Simulation summary

ThRhBi [F-43m]
functional: PBE
volume of the conventional unit cell (Z = 4): 317.0 Å³

Cu3Sn4 [C2/m]
functional: r2SCAN
volume of the conventional unit cell: 275.7 Å³
number of formula units Z: 2
volume per atom: 19.70 Å³

PdCu5 [Cmmm]
functional: r2SCAN
volume of the conventional unit cell: 144.8 Å³
number of atoms in the cell: 12
volume per atom: 12.07 Å³

NaCl-type KH
functional: HSE06+D3
volume of the conventional unit cell: 167.3 Å³
number of formula units Z: 4

ZnCdAs4 [P2/m]
functional: optPBE-vdW
volume of the conventional unit cell: 133.1 Å³
number of formula units Z: 1

Cd2Mg2TeSe3 [Pm]
functional: HSE06
volume of the conventional unit cell: 467.9 Å³
number of formula units Z: 2
volume per atom: 29.25 Å³

NbInB2O6 [Pmn2_1]
functional: r2SCAN
volume of the conventional unit cell (Z = 2): 282.2 Å³

SnCdCu2Se2S2 [Fmm2]
functional: r2SCAN
volume of the conventional unit cell: 729.0 Å³
number of atoms in the cell: 32

PbSi2C2Sn [Imm2]
functional: PBEsol
volume of the conventional unit cell: 219.5 Å³
number of formula units Z: 2
volume per atom: 18.30 Å³

wurtzite CdSe
functional: LAK
volume of the conventional unit cell: 121.7 Å³
number of formula units Z: 2

Ruddlesden-Popper SnBa2O4 [I4/mmm]
functional: PBEsol
volume of the conventional unit cell (Z = 2): 230.0 Å³

GaNdCl4 [I4_1/amd]
functional: r2SCAN+rVV10
volume of the conventional unit cell (24 atoms): 636.2 Å³

Zn4Mn [Im-3m]
functional: PBE
remark: not the ground state
volume of the conventional unit cell: 175.5 Å³
number of atoms in the cell: 10

ordered In0.25Al0.5Ga0.25Sb [I-4]
functional: PBEsol
volume of the conventional unit cell (16 atoms): 484.1 Å³

BaCa3Te4 [Cmmm]
functional: HSE06
volume of the conventional unit cell: 564.5 Å³
number of formula units Z: 2

Lu2MgGeO6 [R-3]
functional: r2SCAN
volume of the conventional unit cell (hexagonal axes): 325.4 Å³
number of formula units Z: 3